When Na₂BaS₂ [P3̄m1, #164] is calculated with r2SCAN+rVV10, the effective mass of electrons is 0.68 m0. We ran r2SCAN+SOC on Sc₄BiSb₃Se₄ [I4mm, #107] and found that its ΔHf is -1.2 eV atom⁻¹. When Cu₂Se₃O₆ [P1̄, #2] is calculated with r2SCAN+rVV10, the E_hull is 137 meV/atom, the cohesion energy is 3.66 eV atom⁻¹ and the crystallographic density Dx is 4.54 g/cc. We ran r²SCAN on Ag₃TiF₇ [Cm, #8] and found that its minimum optical phonon frequency ω_min at the Γ point (imaginary modes negative) is 34.00 cm-1, its orientationally averaged electronic relative permittivity εr,∞ is 3.365 and its isotropically averaged refractive index n(λ → ∞) is 1.834. We ran r2SCAN+rVV10 on Ba₆As₂IBr₃ [C2/m, #12] and found that its n(Ba 5p) per atom summed over filled states is 5.9, its occupied Ba 5p band center relative to the Fermi level is -14.78 eV, its n(As 4s) per atom summed over filled states is 1.8, its occupied As 4s band center relative to the Fermi level is -10.03 eV, its n(As 4p) per atom summed over filled states is 5.0 and its occupied As 4p band center relative to the Fermi level is -2.13 eV. When a (101)-oriented Ca₁₀Si₆F surface [I4̄2m, #121] (terminated by half a plane of SiF over Ca) is calculated with r²SCAN, the surface relaxation Δz of the outer Si atoms (relative to the slab center, outward positive) is -0.65 Å and the surface relaxation Δz of the outer F atoms (relative to the slab center, outward positive) is -0.32 Å. We ran rev-vdW-DF2 on SiS [Imma, #74] and found that its mean atomic volume is 24 Å3/atom. When substitutional Sn on the In site (Sn_In) in 3R-AgInO₂ (μi fixed by the host's decomposition phases) is calculated with r2SCAN with HSE06 band edges (remark: further charges may be stable), the formation energy E_f of the defect with charge +1 for a Fermi level at the top of the valence band is -0.86 eV and the formation energy E_f of the defect with charge 0 for a Fermi level at the top of the valence band is 0.69 eV. We ran r²SCAN on Ho2Pt3Al9 [Cmcm] and found that its crystallographic density Dx is 8.24 g/cc, its ΔE vs. competing phases is 41 meV/atom and its Fermi-level density of states is 0.33 per eV per atom. When Li₂Al [Immm, #71] is calculated with SevenNet-l3i5 (machine-learned potential) (remark: doubtful: it relaxed to a cell whose proportions differ from the given one's by over 8%), the ΔHf is -0.1 eV atom⁻¹. When Hf₂TiSiO₈ [I4̄m2, #119] (under 9 GPa pressure) is calculated with GGA-PBEsol (remark: without LO-TO splitting), the top zone-centre optical mode is 1004 cm-1. We ran r²SCAN on Pt₁₂AuSb₃ [P4/mmm, #123] and found that its small-sphere absorption in water over the 400–700 nm range is 9.6 μm²/μm³ and its small-sphere absorption in water over the 700–1350 nm range is 2.9 μm²/μm³. We ran GGA-PBEsol on BaY₂O₂ [I4/mmm, #139] and found that its mean atomic volume is 28 Å3/atom. We ran r2SCAN+rVV10 on a film of cubic TaIr₃(110) on cubic BAs(110) (remark: this method failed a lab check: work of separation) and found that its work of separation (WoS) is 3.93 J/m^2. When electrons as charge carriers in CuAlSiSe₄ [I4̄, #82] is calculated with r2SCAN+SOC, the (PF/τ)_max (300 K) is 10 ×10¹⁰ W/(m K² s), the (PF/τ)_max (600 K) is 33 ×10¹⁰ W/(m K² s) and the (PF/τ)_max (900 K) is 55 ×10¹⁰ W/(m K² s). When Al₆Si₅ [R3̄c, #167] (same cell size and shape as Al₆Ge₅) is calculated with GGA-PBEsol, the effective mass of electrons is 0.24 m0. We ran r2SCAN+rVV10 on Sr₄AlBi₄ [P4₂/nmc, #137] and found that its electronic density of states at the Fermi level N(EF) is 0.49 per eV per atom. We ran r²SCAN on MoW/SiO₂ (remark: a learned potential made the glass) and found that its effective work function is 4.08 eV, its metal work function after separation from the dielectric is 4.04 eV and its work of separation W_sep without relaxation is 1.97 J/m^2. When C₁₆H₁₃BBrNO₂ [P2₁, #4] is calculated with r2SCAN+rVV10, the n(O 2p) per atom summed over filled states is 4.6, the oxygen 2p band centre (filled states only, valence band top at zero) is -4.21 eV, the n(N 2p) per atom summed over filled states is 3.6, the nitrogen 2p band centre (filled states only, valence band top at zero) is -2.93 eV, the n(Br 4p) per atom summed over filled states is 5.0 and the bromine 4p band centre (filled states only, valence band top at zero) is -2.28 eV. When a (001)-oriented ZrIn₂ surface [I4₁/amd, #141] (20.3-Å-thick slab) is calculated with MACE-MPA-0 (machine-learned potential), the surface energy per unit area is 1.0 J/m^2. We ran r²SCAN on YCoC2 [Cc] and found that its minimum C–C interatomic distance is 1.38 Å, its dNN(Co–C) is 1.90 Å and its dNN(Y–C) is 2.61 Å. When C₄H₁₆As₂N₂O₈ [P2₁/c, #14] is calculated with r2SCAN+rVV10, the arsenic electric field gradient (Vzz) is -8.77 ×10²¹ V/m², the EFG asymmetry parameter η at the As site is 0.88, the absolute value of eQV_zz/h at the arsenic nucleus is 65.9 MHz, the highest-frequency As NQR line is 37.0 MHz, the nitrogen electric field gradient (Vzz) is -3.21 ×10²¹ V/m² and the EFG asymmetry parameter η at the N site is 0.85. When the (112) surface of Hf3ZrO8 [I-42m] (ending in 2 O over 2 O and Hf3Zr) is calculated with r²SCAN, the mean E_surf is 1.33 J/m^2, the energy of occupied surface states above the valence band maximum is 0.53 eV and the average tensile surface stress (τ11 + τ22)/2 is 5.1 N/m. When In7GaSe5S3 [P3m1] (at 3 GPa) is calculated with HSE06+D3, the relative volume variation is -9.091 %.